We ran r²SCAN+rVV10 on C<sub>6</sub>H<sub>10</sub>Cl<sub>4</sub>CuN<sub>8</sub> (P2<sub>1</sub>/c) and found that its effective mass of holes in the c direction is 1.0 m_0 and its hole effective mass along [010] is 2.3 m_0. We ran DFT-r2SCAN on Ag<sub>2</sub>TcO<sub>2</sub>F<sub>4</sub> (C2/m) and found that its hole effective mass along [101] is 0.62 m_0, its hole effective mass along [010] is 9.1 m_0 and its hole effective mass at 4° from [10−1] is 19 m_0. We ran DFT-r2SCAN on Li<sub>2</sub>CuPdCl<sub>6</sub> (P1) and found that its hole effective mass at 7° from [1−11] is 1.4 m_0, its hole effective mass at 13° from [1−1−1] is 8.3 m_0 and its hole effective mass at 14° from [110] is 10 m_0. We ran r²SCAN+rVV10 on Cs2Rb3InCl6 (C2/m) and found that its hole effective mass along [010] is 5.5 m_0, its hole band mass in a direction inclined at 8° to [001] is 10 m_0 and its hole eff. mass (8° from bc-plane normal) is 30 m_0. When Fe<sub>2</sub>PdO<sub>5</sub> (C2/c) is calculated with r²SCAN+U, the hole band mass in a direction inclined at 13° to [001] is 2.6 m_0, the hole effective mass along [010] is 3.3 m_0 and the hole eff. mass (13° from bc-plane normal) is 4.8 m_0. We ran DFT-r2SCAN on PaNS (P4/nmm) and found that its ab-plane hole mass is 0.25 m_0 and its effective mass of holes in the c direction is 0.40 m_0. We ran r²SCAN+rVV10 on NaPbAuS<sub>2</sub> (P2/c) and found that its hole effective mass at 3° from [10−1] is 0.42 m_0, its hole effective mass at 8° from [101] is 0.63 m_0 and its hole effective mass along [010] is 0.76 m_0. When TbTmCu2O2Se2 (P4mm) is calculated with DFT-r2SCAN, the ab-plane hole mass is 0.60 m_0 and the effective mass of holes in the c direction is 2.9 m_0. We ran r²SCAN+rVV10 on RbMgCl<sub>3</sub> (P6<sub>3</sub>/mmc) and found that its ab-plane hole mass is 1.6 m_0 and its effective mass of holes in the c direction is 2.9 m_0. We ran r²SCAN+rVV10 on Ag(AsF<sub>6</sub>)<sub>2</sub> (P-1) and found that its hole effective mass m<sub>h</sub>* at 9° from [100] is 17 m_0 and its effective mass of holes at 14° to the ac-plane normal is 48 m_0. We ran r²SCAN+U on Sr<sub>3</sub>Co<sub>2</sub>O<sub>5</sub>Cl<sub>2</sub> (Imm2) and found that its m<sub>h</sub>* (∥ a) is 0.62 m_0 and its effective mass of holes in the c direction is 2.1 m_0. We ran r²SCAN+rVV10 on Na2TlLaCl6 (R3) and found that its ab-plane hole mass is 4.5 m_0 and its effective mass of holes in the c direction is 5.6 m_0. When TlZnPuS3 (Cmcm) is calculated with r²SCAN+rVV10, the effective mass of holes in the c direction is 0.65 m_0, the m<sub>h</sub>* (∥ a) is 2.8 m_0 and the hole effective mass along [010] is 38 m_0. When C3H7NO4 (Pna21) is calculated with r²SCAN+rVV10, the effective mass of holes in the c direction is 10 m_0, the hole effective mass along [010] is 18 m_0 and the m<sub>h</sub>* (∥ a) is 32 m_0. When KCeSiS<sub>4</sub> (P2<sub>1</sub>) is calculated with r²SCAN+rVV10, the hole effective mass along [010] is 24 m_0. When Na<sub>2</sub>LuF<sub>6</sub> (P1) is calculated with DFT-r2SCAN, the hole effective mass at 11° from [10−1] is 29 m_0. We ran DFT-r2SCAN on K<sub>3</sub>Cm(AsO<sub>4</sub>)<sub>2</sub> (P2<sub>1</sub>/m) and found that its hole effective mass along [010] is 3.4 m_0. We ran r²SCAN+rVV10 on C<sub>8</sub>H<sub>10</sub>O<sub>3</sub> (P2<sub>1</sub>) and found that its hole effective mass along [010] is 2.6 m_0, its hole effective mass m<sub>h</sub>* at 26° from [100] is 6.3 m_0 and its hole effective mass at 7° from [10−1] is 17 m_0. We ran r²SCAN+rVV10 on Tl<sub>2</sub>ZnGeSe<sub>4</sub> (I-42m) and found that its ab-plane hole mass is 0.42 m_0 and its effective mass of holes in the c direction is 5.3 m_0. When La<sub>4</sub>CoCl<sub>5</sub> (C2/m) is calculated with r²SCAN+rVV10, the hole effective mass along [010] is 1.1 m_0, the hole effective mass at 16° from [10−1] is 2.8 m_0 and the hole eff. mass (23° from bc-plane normal) is 8.2 m_0. When Ag<sub>5</sub>CrBr<sub>8</sub> (Cmmm) is calculated with r²SCAN+U+rVV10, the hole effective mass along [010] is 0.49 m_0, the m<sub>h</sub>* (∥ a) is 0.99 m_0 and the effective mass of holes in the c direction is 1.2 m_0. We ran r²SCAN+rVV10 on C13H6S12 (P-1) and found that its effective mass of holes at 3° to the ac-plane normal is 0.80 m_0, its m<sub>h</sub>* (∥ a) is 1.9 m_0 and its hole effective mass perpendicular to the ab plane is 11 m_0. We ran r²SCAN+U on Mg<sub>6</sub>ZnMnO<sub>8</sub> (P4/mmm) and found that its ab-plane hole mass is 1.7 m_0. We ran r²SCAN+U+rVV10 on VI<sub>2</sub>Br (C2/m) and found that its hole effective mass along [101] is 0.44 m_0, its hole effective mass along [010] is 0.95 m_0 and its hole effective mass along [10−1] is 6.1 m_0.